Calculated properties

HSE gives O vacancy in N-Nb2O5 (space group C2/m) (site 4i at 0.3 0 0.78) (remark: further charges may be stable; By its imaginary polar vibration the perfect crystal would distort at 0 K, and these numbers are for the undistorted form) a zero-phonon line for hole capture in charge state +1 of 2.63 eV, a lattice reorganization energy λ (h⁺ capture, initial q = +1) of 1.13 eV, a mean energy of the phonons coupled to hole capture by a centre of charge +1 of 83 meV, a Huang–Rhys factor (lower bound) for hole capture in the +1 charge state of 13.6, a classical activation barrier to radiationless hole capture at a centre of charge +1 of 0.50 eV and a peak photon energy emitted if hole capture by the +1 charge state is radiative of 1.50 eV.

r²SCAN gives IrMnSi (space group P-62m, #189) a density of states at the Fermi energy of 0.25 per eV per atom.

r2SCAN+rVV10 gives CoGeOS (space group P21/m) a hull distance of 370 meV atom⁻¹, a cohesive energy per atom of 4.36 eV atom⁻¹ and a density of 4.37 g cm⁻³.

r²SCAN predicts that MgPt6Ga8 (space group R-3) has a colour parameter L* of 74, a CIELAB a* of -2, a b* of -5 and a chroma in the CIE L*a*b* colour space of 5.